DFT results

compound  symmetry  system  functional  result
LaRhCuZn  R3m  -  DFT-r2SCAN  convex hull distance ΔE_hull 66 meV/atom; cohesive energy (E_coh) 4.16 eV per atom; density of states at the Fermi energy 0.46 per eV per atom; band-structure Sommerfeld coefficient γ_band 4.28 mJ/(mol K²); density ρ 7.87 g/cm³
monoclinic RbAgPS3  C2/m  -  r²SCAN, harmonic, at constant volume  r2SCAN harmonic phonon heat capacity at 298 K 132.0 J/(mol K)
rhombohedral HfNb3O8  R-3m  -  PBEsol+DMFT  electronic specific heat coefficient 58.14 mJ/(mol K²)
Ta2MoCo  P4/mmm  -  DFT-r2SCAN  convex hull distance ΔE_hull 30 meV/atom; cohesive energy (E_coh) 6.74 eV per atom; density of states at the Fermi energy 0.54 per eV per atom; band-structure Sommerfeld coefficient γ_band 5.08 mJ/(mol K²); density ρ 13.73 g/cm³; E_form (SOC) -0.180 eV per atom
Ta3FeCo7Sn  R3m  -  PBEsol+DMFT  electronic specific heat coefficient 60.59 mJ/(mol K²)
tetragonal FeIr3  I4/mmm  -  PBEsol+DMFT  electronic specific heat coefficient 26.440 mJ/(mol K²)
monoclinic LaCoZn3  P21/m  -  DFT-r2SCAN  convex hull distance ΔE_hull 133 meV/atom; cohesive energy (E_coh) 2.79 eV per atom; density of states at the Fermi energy 0.35 per eV per atom; band-structure Sommerfeld coefficient γ_band 4.15 mJ/(mol K²); density ρ 7.04 g/cm³
tetragonal V5Se4  I4/m  -  PBEsol+DMFT  electronic specific heat coefficient 24.678 mJ/(mol K²)
La4NiPt2  C2/m  -  DFT-r2SCAN  convex hull distance ΔE_hull 57 meV/atom; cohesive energy (E_coh) 5.31 eV per atom; density of states at the Fermi energy 0.68 per eV per atom; band-structure Sommerfeld coefficient γ_band 11.27 mJ/(mol K²); density ρ 8.30 g/cm³; E_form (SOC) -0.761 eV per atom
D022 VPt3  I4/mmm  +0.75% biaxial strain in the (100) plane  PBEsol+DMFT  electronic specific heat coefficient 17.648 mJ/(mol K²)
Tl5I5Cl  C2/m  -  r²SCAN+rVV10  convex hull distance ΔE_hull 73 meV/atom; cohesive energy (E_coh) 2.53 eV per atom; density of states at the Fermi energy 0.34 per eV per atom; band-structure Sommerfeld coefficient γ_band 8.9 mJ/(mol K²); density ρ 6.34 g/cm³; E_form (SOC) -0.612 eV per atom
tetragonal SrPd2Ge2  I4/mmm  -  PBEsol+DMFT  electronic specific heat coefficient 6.270 mJ/(mol K²)
BaTiP2  Pnma  -  PET-MAD, harmonic, on a structure that the potential relaxed and DFT didn't  upper-to-lower edge frequency ratio of the lowest phonon band gap (machine-learning potential, 1 if no gap) 1.07; E_ZP (ML potential) 36.2 meV/atom; vibrational entropy at 298 K from a machine-learning potential 127.2 J/(mol K)
monoclinic Sr2InWO6  P21/c  -  r²SCAN+U  lattice vibrational entropy at 50 K 18 J/(mol K); lattice vibrational entropy at 100 K 66 J/(mol K); lattice vibrational entropy at 200 K 160 J/(mol K); lattice vibrational entropy at 298 K 235 J/(mol K); lattice vibrational entropy at 600 K 391 J/(mol K); lattice vibrational entropy at 1000 K 513 J/(mol K)
monoclinic Mn2PdO6  C2/m  -  r²SCAN+U+rVV10  lattice vibrational entropy at 50 K 6.3 J/(mol K); lattice vibrational entropy at 100 K 23.4 J/(mol K); lattice vibrational entropy at 200 K 72.0 J/(mol K); lattice vibrational entropy at 298 K 125.1 J/(mol K); lattice vibrational entropy at 600 K 252.0 J/(mol K); lattice vibrational entropy at 1000 K 360.0 J/(mol K)
cubic NbRhCu4  F-43m  -  DFT-r2SCAN  convex hull distance ΔE_hull 6 meV/atom; cohesive energy (E_coh) 4.72 eV per atom; density of states at the Fermi energy 0.20 per eV per atom; band-structure Sommerfeld coefficient γ_band 2.76 mJ/(mol K²); density ρ 9.84 g/cm³